[r2SCAN meta-GGA] SnHfO4 in P2/c: volume of the conventional unit cell = 166.2 Å³, number of atoms in the cell = 12
[BEEF-vdW] SnPbO3 in R3c: volume of the conventional unit cell (hexagonal axes, 30 atoms) = 429.5 Å³
[r2SCAN meta-GGA] Al3As2Sb in P-3m1: volume of the conventional unit cell = 119.6 Å³, number of formula units Z = 1
[r2SCAN+D3(BJ)] V2TeSe3 in P-3m1: volume of the conventional unit cell = 261.4 Å³, number of atoms in the cell = 12
[HSE06+D3(BJ)] Bi3SbS4Te2 in Pm: volume of the conventional unit cell (10 atoms) = 267.9 Å³
[DFT-LDA] Ba4Ge3S9Cl2 in P63: volume of the conventional unit cell (36 atoms) = 938.9 Å³
[DFT (PBEsol)] BePbZn2S4 in I-42m: volume of the conventional unit cell = 325.4 Å³, number of atoms in the cell = 16
[DFT-LDA] Ag4Pt in R-3m: volume of the conventional unit cell (hexagonal axes) = 235.7 Å³, number of formula units Z = 3
[SevenNet-l3i5 (machine-learned potential)] Fe13Si2 in C2/m: volume of the conventional unit cell (Z = 2) = 338.0 Å³, volume per atom = 11.27 Å³
[DFT (PBE)] Zr2GeO6 in Immm: volume of the conventional unit cell = 194.7 Å³, number of atoms in the cell = 18
[r2SCAN+U] RuNiOF6 in Cm: volume of the conventional unit cell (36 atoms) = 501.5 Å³
[r2SCAN+rVV10] Pb2LaF7 in R-3m: volume of the conventional unit cell (hexagonal axes) = 941.4 Å³, number of formula units Z = 6, volume per atom = 15.69 Å³
[MS0] Al2Ru3Si in Cmmm: volume of the conventional unit cell (Z = 2) = 153.9 Å³
[r2SCAN meta-GGA] melilite-type ZnBa2Ge2O7: volume of the conventional unit cell = 390.0 Å³, number of formula units Z = 2, volume per atom = 16.25 Å³
[r2SCAN meta-GGA] NaTiO4B in Pnma: volume of the conventional unit cell (Z = 4) = 303.5 Å³, volume per atom = 10.84 Å³
[PBE+D3(BJ)] 3C-SiC in F-43m: volume of the conventional unit cell (Z = 4) = 82.00 Å³
[r2SCAN+U] Ni4ZnO5 in Immm: volume of the conventional unit cell = 185.2 Å³, number of formula units Z = 2
[DFT-LDA] GaIn2As2Sb in Imm2: volume of the conventional unit cell = 331.5 Å³, number of atoms in the cell = 12
[r2SCAN meta-GGA] ThSO8Se in I-4m2: volume of the conventional unit cell (Z = 2) = 306.7 Å³
[r2SCAN meta-GGA] Th2SiN4 in P21/m: volume of the conventional unit cell (Z = 2) = 214.2 Å³
[r2SCAN meta-GGA] CuAg6Sb2 in P-62m: volume of the conventional unit cell (9 atoms) = 177.1 Å³
[r2SCAN meta-GGA] ZrCs2TeI4 in P4mm: volume of the conventional unit cell = 395.5 Å³, number of formula units Z = 1
[Stillinger-Weber (force field)] ZnCdS2 in P-4m2: volume of the conventional unit cell = 88.62 Å³, number of atoms in the cell = 4
[HSE06 hybrid DFT] Ni3Li2Si in R-3m: volume of the conventional unit cell (hexagonal axes) = 219.0 Å³, number of formula units Z = 3